r2SCAN run on AgAuIn2 (P3m1) finished: unit cell volume = 86.54 Å³, number of atoms in the cell = 4
PBEsol run on Au2LaNi (Cmcm) finished: unit-cell volume (Z = 4) = 305.2 Å³
LDA run on Br2CsF2Rb3 (I4/mmm) finished: unit cell volume = 508.0 Å³, number of formula units Z = 2
r²SCAN+D3(BJ) run on AlCuGa (P4/nmm) finished: unit cell volume (6 atoms) = 92.56 Å³